DFT results

crystal & symmetry & case & method & remark & result \\
\hline
LaAlMoO₆ & P312, No. 149 & - & DFT (r2SCAN) & without LO-TO splitting & highest-frequency Γ mode without LO–TO splitting 791 cm⁻¹ \\
V₅Mo₂ & C2/m, No. 12 & (100) surface plane, outermost layer half a layer of V, subsurface Mo, V and V & DFT (r2SCAN) & - & surface energy σ 3.10 J m-2 \\
orthorhombic Nb₅B₆(010)/orthorhombic VB(001) & - & - & r2SCAN+rVV10 & - & work of separation (WoS) 4.65 J m-2; shortest interatomic distance across the interface 2.17 Å; contact potential difference (CPD) 0.301 eV \\
Ni₂RhS₄ & Imma, No. 74 & - & hybrid DFT (HSE06) & - & calculated electronic band gap 0.00 eV \\
V₅Cr₄Zn & P4/mmm, No. 123 & - & DFT (r2SCAN) & - & V 3d projected DOS at the Fermi level (states/eV per V atom) 0.95; Cr 3d projected DOS at the Fermi level (states/eV per Cr atom) 0.54; Zn 3d projected DOS at the Fermi level (states/eV per Zn atom) 0.020 \\
Sc3Rh2Ga4 & C2/m & - & DFT (r2SCAN) & - & bandwidth of hyperbolic dispersion 0.00 eV; mean interband ε″ (800–2500 nm) 27 \\
monoclinic zirconium dioxide & P2₁/c, No. 14 & complex of a La dopant on a Zr site and a Ga dopant on a Zr site & hybrid DFT (HSE06) & shallow levels aren't counted & q_min (most negative stable charge) -2 e \\
RbKPuBr₆ & P3̄1c, No. 163 & - & r2SCAN+rVV10 & - & Pu magnetic moment 4.00 μB; Br magnetic moment -0.03 μB \\
Sr₄Pd₃Pt & Pmm2, No. 25 & - & DFT (r2SCAN) & - & elastic constant C11 66.6 GPa; elastic constant C12 32.2 GPa; elastic constant C13 30.6 GPa; elastic constant C22 71.3 GPa; elastic constant C23 39.8 GPa; elastic constant C33 70.6 GPa \\
Ba₆BiP₃ & P2₁/m, No. 11 & - & r2SCAN + SOC & The undoped crystal's own electrons and holes change the coefficient by 10 μV/K or more up to 10¹⁸ per cm³ at 600 K and up to 10¹⁹ at 900 K, and the second set's often at heavier doping and lower temperature too. Those values hang on the gap, and on giving electrons and holes the same relaxation time. r2SCAN usually makes a gap too narrow. HSE06 gives these bands a gap of 0.78 eV & thermopower S (undoped, T = 300 K) 42 uV/K; thermopower S (undoped, T = 600 K) 155 uV/K; thermopower S (undoped, T = 900 K) 152 uV/K \\
ZnGa₂Te₂Se₂ & P1, No. 1 & - & r2SCAN+rVV10 & - & electron DOS mass mde 0.25 m_e; effective conduction band density of states (300 K) 3.2e+18 cm^-3; energy separation between the two lowest conduction bands 0.32 eV; effective hole mass 0.47 m_e; m*_DOS,h 1.2 m_e; Nv at room temperature 3.3e+19 cm^-3 \\
Sr₂MnRh₄As₃ & P4̄m2, No. 115 & - & DFT (r2SCAN) & - & shear modulus 46.7 GPa; E-modulus 124 GPa; Poisson's ratio ν 0.33; density 7.78 g/cc; bulk modulus (K) 120 GPa; universal anisotropy index A^U 0.28 \\
Rb3ZnH5 & I4/mcm & electrons & HSE06 + SOC & - & S at carrier concentration 1e+18 cm⁻³ and T = 300 K -554 uV/K; S at carrier concentration 1e+19 cm⁻³ and T = 300 K -357 uV/K; S at carrier concentration 1e+20 cm⁻³ and T = 300 K -172 uV/K; S at carrier concentration 1e+21 cm⁻³ and T = 300 K -53 uV/K \\
Ba2ThO4 & Pbam & - & DFT (r2SCAN) & - & c-axis electron effective mass 0.51 m_e; b-axis electron effective mass 0.85 m_e; electron mass parallel to the a-axis 1.0 m_e \\
MgPt4Al3 & Pmma & - & DFT (r2SCAN) & - & L* value 81; CIELAB a* 1; b* (CIELAB color) 5; colour coordinate C* (CIELAB) 5 \\
Tl₂HgSe₂ & Pbam, No. 55 & - & hybrid DFT (HSE06) & - & calculated direct gap Eg^dir 1.50 eV \\